PBE gives FeNiSe2 in P-3m1 a unit cell volume (Z = 1) of 60.73 Å³ and a volume per atom of 15.18 Å³.
MS0 gives the calcium scandium oxide Ca₂Sc₆O in Fm3̄m, No. 225 a unit cell volume of 893.8 Å³ and a number of formula units Z of 4.
PBE+D3(BJ) predicts that AgP2BiSe6 in R-3 has a unit-cell volume (hexagonal axes, Z = 6) of 1485 Å³.
TPSS predicts that cubic SnTiO₃ in Pm3̄m, No. 221 has a volume of the conventional unit cell (5 atoms) of 60.51 Å³.